DFT-r2SCAN run on Y3Ag3Au2 (P-62m) finished: C11 = 123 GPa, C12 = 63.5 GPa, C13 = 64.7 GPa, C33 = 104 GPa, C44 = 35.0 GPa
DFT-r2SCAN run on Sr-Pt-In compound SrPt3In2 (P6/mmm) finished: C11 = 177 GPa, C12 = 63.0 GPa, C13 = 90.8 GPa, C33 = 265 GPa, C44 = 53.4 GPa
DFT-r2SCAN run on Sr-Mg-Sn compound Sr2MgSn2 (C2/m) finished: C11 = 54.7 GPa, C12 = 26.3 GPa, C13 = 20.5 GPa, C22 = 78.9 GPa, C23 = 14.4 GPa, C33 = 81.6 GPa
DFT-r2SCAN run on Al6Sr4O12Te sodalite finished: C11 = 123 GPa, C12 = 70.2 GPa, C44 = 49.6 GPa
r2SCAN+U run on strontium iron hafnium oxide (Sr2FeHfO6) (P4/mmm) finished: C11 = 326 GPa, C12 = 88.8 GPa, C13 = 86.6 GPa, C33 = 327 GPa, C44 = 92.9 GPa, C66 = 92.5 GPa
DFT-r2SCAN run on Pd-Cu-Zn compound PdCuZn4 (C2/m) finished: C44 = 83.9 GPa, C55 = 45.1 GPa, C66 = 81.8 GPa, C15 = -9.9 GPa, C25 = 0.3 GPa, C35 = 8.8 GPa
DFT-r2SCAN run on Ba-Ir-In-Sn compound Ba2Ir2In3Sn (Cm) finished: C11 = 56.3 GPa, C12 = 34.4 GPa, C13 = 32.7 GPa, C22 = 117 GPa, C23 = 66.4 GPa, C33 = 102 GPa
DFT-r2SCAN run on La-Co-Al compound La5CoAl2 (Pbam) finished: C11 = 40.4 GPa, C12 = 38.6 GPa, C13 = 29.2 GPa, C22 = 57.2 GPa, C23 = 35.2 GPa, C33 = 68.6 GPa